DFT results

Task: estimate the BLYP result for SnNi10Si (#12) (remark: doubtful: it includes the strain energy of another functional's geometry).
Answer: formation energy referenced to the Cmmm phases of Ni5Sn and Ni5Si 22.88 meV/atom